[r²SCAN+SOC] Ba2MnTaS6 in Fm-3m: MCA constant = 0.50 MJ/m³, MAE = 0.72 meV per magnetic atom